{"formula": "molybdenum oxide (MoO₂)", "sg": "Pnma", "xc": "Boltzmann equation in the hybrid HSE06", "relative weight of the Wigner coherence term in κ_lat at 300 K (BTE with the HSE06 hybrid functional) [%]": 1.83, "ratio of maximum to minimum directional lattice thermal conductivity at 300 K from the Boltzmann transport equation with HSE06": 1.63, "lowest principal lattice thermal conductivity κ_lat at T = 300 K with the HSE06 hybrid functional [W/mK]": 16.82, "average fractional linewidth Γ/ω at T = 300 K from the HSE06 phonon BTE [%]": 0.60, "HSE06-BTE ⟨κl⟩ at 300 K [W/mK]": 22.29}
{"formula": "TlCuZrS3", "sg": "Cmcm", "xc": "Boltzmann equation in the hybrid HSE06", "relative weight of the Wigner coherence term in κ_lat at 300 K (BTE with the HSE06 hybrid functional) [%]": 16.16, "ratio of maximum to minimum directional lattice thermal conductivity at 300 K from the Boltzmann transport equation with HSE06": 7.85, "lattice thermal conductivity along the least conductive direction at 300 K (BTE, HSE06) [W/mK]": 0.26, "average fractional linewidth Γ/ω at T = 300 K from the HSE06 phonon BTE [%]": 7.93, "κl,avg (HSE06, T = 300 K) [W/mK]": 1.28}
{"formula": "GeN₂Sc₃", "sg": "P6₃/mmc", "xc": "Boltzmann equation in the hybrid HSE06", "relative weight of the Wigner coherence term in κ_lat at 300 K (BTE with the HSE06 hybrid functional) [%]": 2.44, "mean relative phonon linewidth at 300 K (HSE06) [%]": 2.0}
{"formula": "gold tin arsenide (Au₃SnAs₇)", "sg": "P2₁/m", "xc": "Boltzmann equation in the hybrid HSE06", "relative weight of the Wigner coherence term in κ_lat at 300 K (BTE with the HSE06 hybrid functional) [%]": 7.26, "mean relative phonon linewidth at 300 K (HSE06) [%]": 2.4}